{"compound": "LaPaS4", "space_group": "R-3m", "method": "DFT-r2SCAN", "unit cell volume (hexagonal axes, 18 atoms) [Å³]": 436.9, "volume per atom [Å³]": 24.27}
{"compound": "La3V4O12", "space_group": "I4/mmm", "method": "DFT-r2SCAN", "cell volume V (76 atoms) [Å³]": 905.9}
{"compound": "CdCu2S3SeSn", "space_group": "Cm, #8", "method": "DFT-r2SCAN", "cell volume V [Å³]": 351.8, "number of atoms in the cell": 16}
{"compound": "TaW7", "space_group": "P-4m2, #115", "method": "PET-OMat-S (machine-learned potential)", "volume of the unit cell [Å³]": 133.3, "number of atoms in the cell": 8}
{"compound": "AlCu4Pt", "space_group": "F-43m, #216", "method": "MS1", "cell volume V (Z = 4) [Å³]": 296.6}
{"compound": "B4Co2FeNi", "space_group": "Pm, #6", "method": "DFT-PBEsol", "unit cell volume (8 atoms) [Å³]": 60.79}
{"compound": "Cd2ZnSe3", "space_group": "Cm", "method": "DFT-PBEsol", "conventional cell volume (12 atoms) [Å³]": 313.7}
{"compound": "Y(CO3)2", "space_group": "I-42d", "method": "DFT-r2SCAN", "cell volume V [Å³]": 415.4, "number of atoms in the cell": 36}